Simulation summary

With PET-OMat-S (machine-learned potential), we obtain for Pb2SnSTe2 (space group No. 156) (-0.8% equibiaxial strain in (0001)) (remark: without LO-TO splitting) a highest zone-center phonon of 169 cm⁻¹.

Calculations on Fe7Ni (space group No. 47) with EAM (force field) (remark: without LO-TO splitting) yield a highest zone-center phonon of 373 cm⁻¹.

Calculations on Nb3Zn2In (space group No. 123) (lattice fixed to that of Hf3Zn2In) with MACE-MPA-0 (machine-learned potential) (remark: without LO-TO splitting) yield a highest zone-center phonon of 190 cm⁻¹.

With PET-OMat-S (machine-learned potential), we obtain for Cd2Ge2AsP3 (space group No. 5) (remark: without LO-TO splitting) a highest zone-center phonon of 355 cm⁻¹.

With r2SCAN+rVV10, we obtain for NiPSe3 (space group C2/m) (remark: without LO-TO splitting) a highest zone-center phonon of 497 cm⁻¹.

With LDA, we obtain for HfNb5 (space group No. 65) (remark: without LO-TO splitting) a highest zone-center phonon of 192 cm⁻¹.

With LDA, we obtain for HfNiZn2 (space group F-43m) (remark: without LO-TO splitting) a highest zone-center phonon of 214 cm⁻¹.

Calculations on Rb3AuCl2 (space group No. 139) with r2SCAN (remark: without LO-TO splitting) yield a highest zone-center phonon of 127 cm⁻¹.

With r2SCAN+rVV10, we obtain for La4O4(O2)3 (space group No. 12) (remark: without LO-TO splitting) a highest zone-center phonon of 1164 cm⁻¹.

With r2SCAN, we obtain for HgZnS2 (space group No. 31) (remark: without LO-TO splitting) a highest zone-center phonon of 319 cm⁻¹.

With r2SCAN, we obtain for ScGe3 (space group No. 63) (remark: without LO-TO splitting) a highest zone-center phonon of 261 cm⁻¹.

Calculations on Mg2Zn5S7 (space group R3m) (on the lattice of Mg2Cd5S7) with r2SCAN (remark: without LO-TO splitting) yield a highest zone-center phonon of 339 cm⁻¹.

Calculations on MgRh2Al (space group P4/mmm) with PBEsol (remark: without LO-TO splitting) yield a highest zone-center phonon of 359 cm⁻¹.

With optPBE-vdW, we obtain for CrZnAl2 (space group No. 119) (remark: without LO-TO splitting) a highest zone-center phonon of 331 cm⁻¹.

Calculations on LiSnP (space group No. 186) with PBEsol (remark: without LO-TO splitting) yield a highest zone-center phonon of 298 cm⁻¹.

Calculations on InGa2P2Sb (space group No. 44) (uniaxial strain ∥ [010]: -2.25%) with PET-OMAD-S (machine-learned potential) (remark: without LO-TO splitting) yield a highest zone-center phonon of 333 cm⁻¹.

Calculations on Ba2Cu2Cd2S5 (space group No. 12) (uniaxial strain ∥ [001]: -1%) with PBEsol (remark: without LO-TO splitting) yield a highest zone-center phonon of 300 cm⁻¹.

Calculations on LiNbPtZn (space group F-43m) with LC-ωPBE (remark: without LO-TO splitting) yield a highest zone-center phonon of 449 cm⁻¹.

With HSE06, we obtain for ZrTi2B6 (space group No. 166) (lattice fixed to that of Ti2GaB6) (remark: without LO-TO splitting) a highest zone-center phonon of 991 cm⁻¹.

With PBEsol+U, we obtain for Sr5Ti5O13 (space group No. 2) (remark: without LO-TO splitting) a highest zone-center phonon of 758 cm⁻¹.

Calculations on Cu4ZrS4 (space group No. 121) with r2SCAN+D3(BJ) (remark: without LO-TO splitting) yield a highest zone-center phonon of 438 cm⁻¹.

With PBEsol, we obtain for Mg2NCl (space group No. 166) (remark: without LO-TO splitting) a highest zone-center phonon of 468 cm⁻¹.

With PBEsol, we obtain for MgZr3C (space group No. 221) (remark: without LO-TO splitting) a highest zone-center phonon of 580 cm⁻¹.

Calculations on WCoIr (space group No. 44) with PBEsol (remark: without LO-TO splitting) yield a highest zone-center phonon of 222 cm⁻¹.

With PET-OMAD-S (machine-learned potential), we obtain for Al4P2AsSb (space group No. 121) (remark: without LO-TO splitting) a highest zone-center phonon of 395 cm⁻¹.

Calculations on TiPtAu (space group No. 129) with PET-OMat-S (machine-learned potential) (remark: without LO-TO splitting) yield a highest zone-center phonon of 256 cm⁻¹.

With r2SCAN, we obtain for Y4S (space group R-3m) (remark: without LO-TO splitting) a highest zone-center phonon of 296 cm⁻¹.

With r2SCAN+rVV10, we obtain for Cd(OH)Cl (space group No. 186) (remark: without LO-TO splitting) a highest zone-center phonon of 3718 cm⁻¹.

Calculations on LiAuSb2 (space group No. 12) with PBEsol (remark: doubtful: it relaxed to a cell whose proportions differ from the given one's by over 8%; without LO-TO splitting) yield a highest zone-center phonon of 382 cm⁻¹.

Calculations on La2YGa (space group P4/mmm) with PBEsol (remark: without LO-TO splitting) yield a highest zone-center phonon of 163 cm⁻¹.

Calculations on Ca3Cu2Zn2P4 (space group P-3m1) with WC (remark: without LO-TO splitting) yield a highest zone-center phonon of 324 cm⁻¹.

With r2SCAN, we obtain for Lu2ZrRh (space group P4/mmm) (on the lattice of Hf2ZrRh) (remark: without LO-TO splitting) a highest zone-center phonon of 158 cm⁻¹.